| Crystal | Space group | Case | Theory | Remark | Result |
|---|---|---|---|---|---|
| barium aluminum silicide (BaAl3Si) | I4mm | - | DFT (r2SCAN) | - | electric field gradient (EFG) Vzz at barium nuclei 3.24 ×10²¹ V/m²; Ba-site field-gradient asymmetry parameter 0.00; modulus of the barium nuclear quadrupole coupling e²Qq/h 18.5 MHz; frequency of the uppermost Ba NQR line 9.25 MHz; electric field gradient (EFG) Vzz at silicon nuclei 0.48 ×10²¹ V/m²; Si-site field-gradient asymmetry parameter 0.00 |
| Bi4O4Se3 | Amm2 | (102) face, top layer O, then Bi and, on the other side, top layer O, then BiSe | DFT (r2SCAN) | - | averaged surface energy E_surf 0.34 J/m²; mean tensile surface stress averaged over in-plane directions 0.1 N/m |
| Hf2Zr2Al3 | P6/mmm | - | MACE-MPA-0 (machine-learned potential) | - | bulk modulus K 110 GPa |
| barium yttrium oxide (BaY2O4) | Cmcm | - | DFT (r2SCAN) | - | rms atomic displacement of barium per Cartesian direction at 0 K 0.036 Å; rms atomic displacement of yttrium per Cartesian direction at 0 K 0.035 Å; rms atomic displacement of oxygen per Cartesian direction at 0 K 0.058 Å |
| 2H-WSe2 | P63/mmc | antisite selenium on the tungsten sublattice | DD-RSH-CAM | - | charge-state transition level (0/−) referenced to the VBM 0.90 eV; charge-state transition level (0/−) under the CBM 0.61 eV |
| sodium lithium plutonium chloride (Na2LiPuCl6) | R3 | - | r²SCAN+U | - | on-site magnetic moment m_Pu 4.71 μB |
| monoclinic ZrO2 | P21/c | calcium substituting for zirconium next to germanium substituting for zirconium | hybrid DFT (HSE06) | - | binding energy Eb for Ca_{Zr}²⁻ + Ge_{Zr}⁰ → (Ca_{Zr}–Ge_{Zr})²⁻ (positive means attraction) 0.43 eV; binding energy Eb for Ca_{Zr}²⁻ + Ge_{Zr}²⁻ → (Ca_{Zr}–Ge_{Zr})⁴⁻ (positive means attraction) -0.45 eV |
| Cd6Co intermetallic | R-3 | - | SevenNet-l3i5 (machine-learned potential) | without LO-TO splitting | top zone-centre optical mode 140 cm^-1 |